Computed values

Ra<sub>2</sub>LaPtO<sub>6</sub> (space group Fm-3m, cubic) | r2SCAN meta-GGA | energy above hull: 0.0 meV/atom | cohesive energy: 5.33 eV/atom | states at Fermi level: 0.56 per eV per atom | unenhanced Sommerfeld coefficient: 13.3 mJ/(mol K²) | density: 9.02 g/cm³ | formation energy with spin-orbit coupling: -2.392 eV/atom